At the r2SCAN+rVV10 level, La4Th [I4/m, #87] shows a formation energy from the elements of 0.03 eV atom⁻¹. According to r²SCAN, NiTi2S4 [Fd-3m, #227] has a mass per unit volume of 3.92 g/cm^3, an energy relative to the most stable decomposition products of -2 meV/atom, a cohesive energy of 5.03 eV atom⁻¹ and a density of states at the Fermi level of 0.25 per eV per atom. At the r2SCAN+rVV10 level, As2O3 (arsenic(III) oxide) [C2, #5] shows a mass per unit volume of 3.68 g/cm^3, an energy relative to the most stable decomposition products of 31 meV/atom and a cohesive energy of 4.20 eV atom⁻¹. When As2O3 (amorphous) is measured, the density is 3738 kg/m³, or 3.738 g/cm³ (298 K). When As2O3 (phase not stated) is measured, the cohesive energy is 4.16 eV per atom (heats of formation). At the r2SCANh level, TaMoB2 [Amm2, #38] shows a mass per unit volume of 11.59 g/cm^3. According to PBE+D3(BJ), a 2D sheet of Bi2InSbTe6 [Cm, #8] (layer count 2) has an energy of cleavage of 0.46 J/m2. At the PBEsol level, SrGaGeH [P3m1, #156] (under biaxial strain of +1.5% in the (0001) plane, other dimensions fixed) shows a total energy per atom referenced to zero strain of 4.021 meV/atom and an average in-plane stress (tensile positive) of 2.380 GPa. At the r²SCAN level, W2Mo2GeSi7 [P4mm, #99] shows a unit cell dimension a of 3.223 Å, a c-axis lattice parameter of 15.72 Å, a mass per unit volume of 8.426 g/cm^3, an average nearest-neighbor distance of 2.590 Å, a d_min(Ge–first shell) of 2.640 Å and a maximum first-shell Ge–neighbour separation r_max of 2.680 Å. At the HSE06 level, FePO4 (ferric phosphate) [P1, #1] shows a calculated VBM–CBM gap of 4.35 eV. At the r²SCAN level, Fe3Zn [Cmmm, #65] shows a mass per unit volume of 7.94 g/cm^3, an energy relative to the most stable decomposition products of 10 meV/atom, a cohesive energy of 3.87 eV atom⁻¹ and a density of states at the Fermi level of 0.36 per eV per atom. At the r²SCAN level, CaRh3Si2 [Imma, #74] shows an average volume per atom of 15.9 Å³/atom. According to PBEsol, Na8S3O [Pm-3m, #221] has an electron effective mass m* of 0.29 m₀. At the HSE06 level, SnSO4 (stannous sulfate) [Pnma, #62] shows a calculated VBM–CBM gap of 5.37 eV. At the PBE level, rock salt strontium sulphide [Fm-3m, #225] shows a calculated E_g^dir of 3.066 eV. Experimentally, it has a smallest direct gap of 4.83 eV (NaCl structure, 2 K, at X). According to PBE0@PBE, CaF2 (calcium fluoride) [Fm-3m, #225] has a calculated VBM–CBM gap of 10.30 eV. As measured, it has a band gap of 12.6 eV. At the r2SCAN+rVV10 level, KPb2Cl5 [P21/c] shows a mass per unit volume of 4.87 g/cm^3, an energy relative to the most stable decomposition products of -13 meV/atom and a cohesive energy of 3.40 eV atom⁻¹. Measurements on KPb2Cl5 (P21/c) find a density of 4.63 g/cm³ (monoclinic). At the PBE level, Zn3In2O6 [R3m, #160] shows a mass per unit volume of 5.95 g/cm^3, an energy relative to the most stable decomposition products of 72 meV/atom and a cohesive energy of 3.84 eV atom⁻¹. At the PBE+D3(BJ) level, WMoS2Se2 [P-6m2, #187] (+3% (0001) biaxial strain) shows a unit cell dimension a of 3.310 Å, a c-axis lattice parameter of 12.29 Å, a mass per unit volume of 7.148 g/cm^3, an average nearest-neighbor distance of 2.490 Å, a d_min(W–first shell) of 2.541 Å and a maximum first-shell W–neighbour separation r_max of 2.541 Å. At the r2SCAN+U level, Ni7O8 [C2/m, #12] shows a mass per unit volume of 6.29 g/cm^3 and an energy relative to the most stable decomposition products of 46 meV/atom. According to r²SCAN, half-Heusler TaFeSb [F-43m, #216] has a largest principal effective mass of holes of 0.99 m₀, a vertical energy spacing from the valence band edge to the next band below of 0.00 eV, a minimum CB to CB+1 separation ΔE_min around the CBM of 0.27 eV and a smallest separation ΔE_min to the next band for near-edge hole states of 0.00 eV. At the PBE level, B2 ruthenium aluminide [Pm-3m, #221] (under biaxial strain of -3% in the (001) plane, other dimensions fixed) shows an average DOS within approximately ±0.2 eV of the Fermi level of 0.733 states/eV per atom, a mean magnitude of the group velocity on the Fermi surface of 5.880 10⁵ m/s, an orientationally averaged unscreened plasma frequency of 8.087 eV, an in-plane Drude plasma frequency of 8.082 eV, a c-axis unscreened plasma energy of 8.098 eV and a product of resistivity and electron mean free path, averaged over directions of 5.424 10⁻¹⁶ Ω m². At the HSE06 level, RbAlF4 [Ima2] shows a calculated VBM–CBM gap of 9.44 eV. At the HSE06 level, Ca3AsHCl2 [P4/mmm, #123] shows a calculated minimum vertical gap between the valence and conduction bands of 2.84 eV. At the r²SCAN level, GdCo4P4 [P4/mmm, #123] shows a magnetic moment of 0.84 μ_B/atom. According to PBE+D3(BJ), a 2D sheet of NbNBr (bilayer, parallel stacking, Br over Nb) has an average DOS within approximately ±0.2 eV of the Fermi level of 1.303 states/eV per atom and an adhesion energy between the two layers of 0.445 J/m2.